Calculated properties

With Boltzmann equation in r2SCAN, with Cu's mass set to 28, we obtain for chalcopyrite CuAlTe2 (temperature: 300, mass of: Cu, mass: 28.0) a share of the lattice thermal conductivity that is tunnelling between modes at 300 K by the Boltzmann equation in r2SCAN, with one element's mass changed of 1.00 %, a share of the heat-carrying phonons' scattering that is by four-phonon collisions at 300 K by the Boltzmann equation in r2SCAN, with one element's mass changed of 22.0 %, a free path beyond which half of the heat is carried at 300 K by the Boltzmann equation in r2SCAN, with one element's mass changed of 441.4 nm, a lattice thermal conductivity along a at 300 K by the Boltzmann equation in r2SCAN, with one element's mass changed of 25.70 W/(m K), a lattice thermal conductivity along b at 300 K by the Boltzmann equation in r2SCAN, with one element's mass changed of 25.70 W/(m K) and a lattice thermal conductivity along c at 300 K by the Boltzmann equation in r2SCAN, with one element's mass changed of 24.46 W/(m K).
Calculations on the calcium tin oxide Ca2SnO4 (#55) (temperature: 300, mass of: Sn, mass: 40.0) with Boltzmann equation in r2SCAN, with Sn's mass set to 40 yield a share of the lattice thermal conductivity that is tunnelling between modes at 300 K by the Boltzmann equation in r2SCAN, with one element's mass changed of 3.64 %, a share of the heat-carrying phonons' scattering that is by four-phonon collisions at 300 K by the Boltzmann equation in r2SCAN, with one element's mass changed of 7.1 %, a free path beyond which half of the heat is carried at 300 K by the Boltzmann equation in r2SCAN, with one element's mass changed of 24.7 nm, a lattice thermal conductivity along a at 300 K by the Boltzmann equation in r2SCAN, with one element's mass changed of 9.37 W/(m K), a lattice thermal conductivity along b at 300 K by the Boltzmann equation in r2SCAN, with one element's mass changed of 9.43 W/(m K) and a lattice thermal conductivity along c at 300 K by the Boltzmann equation in r2SCAN, with one element's mass changed of 17.27 W/(m K).
Calculations on Ag2ZnGeSeS3 (Cm) (temperature: 300, mass of: Ag, mass: 63.5) with Boltzmann equation in r2SCAN, with Ag's mass set to 63.5 yield a share of the lattice thermal conductivity that is tunnelling between modes at 300 K by the Boltzmann equation in r2SCAN, with one element's mass changed of 18.95 %, a share of the heat-carrying phonons' scattering that is by four-phonon collisions at 300 K by the Boltzmann equation in r2SCAN, with one element's mass changed of 29.9 %, a free path beyond which half of the heat is carried at 300 K by the Boltzmann equation in r2SCAN, with one element's mass changed of 11.4 nm, a lattice thermal conductivity along a at 300 K by the Boltzmann equation in r2SCAN, with one element's mass changed of 1.08 W/(m K), a lattice thermal conductivity along b at 300 K by the Boltzmann equation in r2SCAN, with one element's mass changed of 1.10 W/(m K) and a lattice thermal conductivity along c at 300 K by the Boltzmann equation in r2SCAN, with one element's mass changed of 0.93 W/(m K).